r2SCAN with HSE06's opening gives amorphous SiO2/largely crystalline HfO2 with an oxide layer of 75% Ti and 25% Ta (remark: a learned potential made the glass) a calculated band gap of the slab of 4.263 eV.